Calculated properties

CaSrP2Te3Se3 (space group P1); rev-vdW-DF2 (remark: doubtful); hole mass (harmonic mean over directions): 0.924 m_e